Calculated properties

[HSE06 hybrid DFT] alpha-gallium(III) nitride, complex of a C-on-N substitution and a F-on-N substitution (C_{N}–F_{N}) (remark: shallow levels aren't counted): highest stable charge = 2 e, lowest stable charge = -1 e